DFT results

Ca2Pd3Au3 (Pmmm, No. 47) / r2SCAN / resistivity times mean free path along worst axis 25.3 ×10⁻¹⁶ Ω m²
HfGeMoO6 (P4_2nm, No. 102) / r2SCAN+U shifted to the HSE06 gap / refractive index at 589 nm (across c) 2.22 / refractive index at 589 nm (along c) 2.12
ICl (iodine(I) chloride) (Cmcm, No. 63) / rVV10 (remark: doubtful: it relaxed to a cell whose proportions differ from the given one's by over 8%) / lowest optical phonon at the zone centre (negative if imaginary) 49.41 cm⁻¹
TaPt2Cu (Pmmn, No. 59) / r2SCAN / plasma frequency 4.27 eV / rms Fermi velocity 5.39 ×10⁵ m/s / resistivity times mean free path 15.2 ×10⁻¹⁶ Ω m² / lowest plasma frequency 3.98 eV / highest plasma frequency 4.61 eV / resistivity times mean free path along best axis 12.9 ×10⁻¹⁶ Ω m²
InGa2N2As (Imm2, No. 44), -1.5% biaxial strain in the (001) plane / PBEsol / lowest optical phonon at the zone centre (negative if imaginary) 59.97 cm⁻¹
BaCuTeF (P4/nmm) / r2SCAN / mean electronic permittivity 6.14
Ta2Si (ditantalum silicide) (I4/mcm, No. 140), +1.5% biaxial strain in the (001) plane / PBEsol / lowest optical phonon at the zone centre (negative if imaginary) 109.4 cm⁻¹
cubic tricalcium dinitride / r2SCAN / net moment 0.00 μB per atom
TaNb2Sn (P4/nmm, No. 129), (001)-oriented surface / r2SCAN+rVV10 / surface energy 0.80 J/m²
Li3LaSb2 (P-3m1, No. 164) / HSE06 / calculated band gap 0.40 eV
K2PbHgI6 (P1, No. 1) / r2SCAN+rVV10 / volume 43.9 Å³ per atom
Ag4SnSe5 (I4/m, No. 87) / HSE06 / calculated band gap 0.00 eV
2H-stannic sulfide (P-3m1, No. 164), -2% uniaxial strain along [1-100] / HSE06+D3(BJ) / calculated band gap 2.19 eV [lab value: unstrained SnS2 (CdI2 type, P-3m1): band gap = 2.22 eV (single crystal, 300 K, indirect, allowed transitions, optical absorption)]
vacancy-ordered double perovskite cesium hexabromotellurate(IV), electron transport / HSE06 + SOC / Seebeck coefficient at 600 K (doping 1e+18 per cm³) -600 μV/K / Seebeck coefficient at 600 K (doping 1e+19 per cm³) -402 μV/K / Seebeck coefficient at 600 K (doping 1e+20 per cm³) -212 μV/K / Seebeck coefficient at 600 K (doping 1e+21 per cm³) -61 μV/K
rocksalt lithium iodide / r2SCAN0 / static permittivity 19.1 [lab value: static permittivity = 16.904 (300 K)]
Ge4SiS6 (Cc, No. 9) / r2SCAN + SOC / undoped Seebeck coefficient (best conducting, 900 K) -654 μV/K / undoped Seebeck coefficient (second, 900 K) -160 μV/K / undoped Seebeck coefficient (third, 900 K) 184 μV/K
Ga23O27N5 (P1) / r2SCAN / energy of formation -1.76 eV per atom
Pd7AuIn4 (P-6m2, No. 187) / PET-OMat-S (machine-learned potential) / bulk modulus 123 GPa
GeS (germanium(II) sulfide) (P2_1/m, No. 11) / AFQMC / cohesive energy 3.693 eV/atom [lab value: GeS (Pnma): cohesive energy = 715 kJ/mol (heats of formation)]
Sc4Ir3Zn (R-3m, No. 166) / r2SCAN / elastic constant (C11) 243 GPa / elastic constant (C12) 113 GPa / elastic constant (C13) 97.6 GPa / elastic constant (C33) 252 GPa / elastic constant (C44) 57.3 GPa / elastic constant (C14) -15.8 GPa
KNaGeF6 (Pnma) / r2SCAN / mean electron mass 0.66 electron masses
KBrCl6 (C2/m) / r2SCAN + SOC / valence spin splitting 0.00 meV / valence spin splitting coefficient α 0.00 eV Å / conduction spin splitting 0.00 meV / conduction spin splitting coefficient α 0.00 eV Å
K2NiF4-type dicalcium germanate / r2SCAN / bulk modulus 156 GPa
SrPd5Sb3 (Cmcm), 121Sb Mössbauer spectrum / r2SCAN / mean isomer shift against InSb 1.47 mm/s